Simulation summary

Ge2 Ta5 Zn1 (space group I4/mcm) by DFT-r2SCAN -> magnetic moment 0.00 μB per atom
rock-salt yttrium mononitride, (110) face, top layer YN, then YN, from the bulk band edges by DFT-r2SCAN -> surface ionization energy 3.21 eV